DFT-r2SCAN predicts that Co3Ir2 in P2/c, no. 13 has a formation energy relative to the convex hull of 72 meV per atom, a cohesion energy of 5.61 eV per atom, a total density of states (TDOS) at EF of 0.86 per eV per atom, a bare electronic specific heat coefficient γ of 10.20 mJ/(mol K²), a ρ_calc of 14.89 g/cm3 and an E_form (SOC) of 0.066 eV per atom.

DFT-r2SCAN predicts that BaMg4Ge2Si in P4/mmm has a formation energy relative to the convex hull of 12 meV per atom, a cohesion energy of 3.09 eV per atom, a total density of states (TDOS) at EF of 0.09 per eV per atom, a bare electronic specific heat coefficient γ of 1.68 mJ/(mol K²) and a ρ_calc of 3.64 g/cm3.